Simulation summary

Within r²SCAN, orthorhombic holmium tin germanide (HoSnGe) (No. 63) is found to have a volume of the conventional unit cell (12 atoms) of 279.7 Å³.
triclinic TiGe$_{2}$S$_{2}$O$_{4}$ (No. 1) was studied in r²SCAN, where its cell volume V equals 159.8 Å³ and its number of atoms in the cell equals 9.